DFT results

Crystal & Space group & Theory & Unit cell volume [Å³] & Number of atoms in the cell \\
\hline
Y4BSe3 & Cmmm, No. 65 & DFT-PBEsol & 354.5 & 16 \\